DFT results

Crystal, Space group, Theory, Volume [Å^3/atom]
triclinic RhI₃, P1̄, r²SCAN+rVV10, 31.9